half-Heusler ScPdBi (F4̄3m) | r2SCAN + spin-orbit coupling (remark: The undoped crystal's own electrons and holes change the coefficient by 10 μV/K or more up to 10¹⁹ per cm³ at 300 K, up to 10²⁰ at 600 K and up to 10²⁰ at 900 K, and the second set's often at heavier doping and lower temperature too. Those values hang on the gap, and on giving electrons and holes the same relaxation time. HSE06 gives these bands a gap of 0.24 eV) | σ/τ at zero doping and T = 300 K: 0.18 ×10¹⁸ per Ω m s | σ/τ at zero doping and T = 600 K: 2.1 ×10¹⁸ per Ω m s | σ/τ at zero doping and T = 900 K: 6.1 ×10¹⁸ per Ω m s
SrCaZnSb₂ (Cmc2₁) | HSE06 + spin-orbit coupling | intrinsic Seebeck coefficient at 600 K with DOS scattering: 12 μV K⁻¹ | intrinsic Seebeck coefficient at 900 K with DOS scattering: -33 μV K⁻¹
Zr₂AlC MAX phase | DFT-PBEsol | density ρ: 5.41 g/cc | signed distance to the hull of all other phases (positive above): 22 meV/atom | N(EF): 0.31 per eV per atom [measured: density 5.3 g/cm³ (theoretical density from lattice parameters)]
Sr₂Ir₂Sn (C2/c) | DFT-r2SCAN | unscreened Drude plasma energy: 1.71 eV | smallest principal Drude plasma energy ħω_p: 1.27 eV | lowest plasmon energy ħω_pl: 11.89 eV | solar absorptance αs (opaque): 53 % | light transmittance τv of a 10 nm layer: 28 % | bandwidth of hyperbolic dispersion: 0.00 eV